| formula | space group | theory | result |
|---|---|---|---|
| Ag2Br3Cl | Pm | r2SCAN+rVV10 | formation energy relative to the convex hull 21 meV atom⁻¹; cohesive energy Ec 2.38 eV per atom; total DOS at the Fermi energy 0.47 per eV per atom; Sommerfeld constant without mass enhancement 6.72 mJ/(mol K²); theoretical density 5.15 g/cm^3 |
| TaNb4W4 | I4/mmm | r²SCAN | formation energy relative to the convex hull 9 meV atom⁻¹; cohesive energy Ec 7.34 eV per atom; total DOS at the Fermi energy 0.71 per eV per atom; Sommerfeld constant without mass enhancement 15.03 mJ/(mol K²); theoretical density 14.03 g/cm^3; formation energy with SOC -0.048 eV per atom |
| Pu3I7Br | P3m1 | r2SCAN+rVV10 | formation energy relative to the convex hull 29 meV atom⁻¹; cohesive energy Ec 3.54 eV per atom; total DOS at the Fermi energy 0.96 per eV per atom; Sommerfeld constant without mass enhancement 24.9 mJ/(mol K²); theoretical density 5.97 g/cm^3 |
| Sr2Ni3CuSb4 | P-4m2 | r²SCAN | formation energy relative to the convex hull 25 meV atom⁻¹; cohesive energy Ec 3.73 eV per atom; total DOS at the Fermi energy 0.46 per eV per atom; Sommerfeld constant without mass enhancement 10.9 mJ/(mol K²); theoretical density 7.13 g/cm^3; formation energy with SOC -0.561 eV per atom |